Computed values

Formula	Symmetry	Case	Functional	Remark	Result
ZnTi(BO3)2	P21/c	Pr on Zn's site	r2SCAN with HSE06 band edges	further charges may be stable	number of unpaired spins in the +1 charge state (4f electrons not counted) 0.00; number of unpaired spins in the 0 charge state (4f electrons not counted) 1
BaCa2Si3O9	P-1	Nd on Ca's site, site 2i at 0.27 0.22 0.49	r2SCAN with HSE06 band edges	-	number of unpaired spins in the +1 charge state (4f electrons not counted) 0.00; number of unpaired spins in the 0 charge state (4f electrons not counted) 1; number of unpaired spins in the -1 charge state (4f electrons not counted) 0.00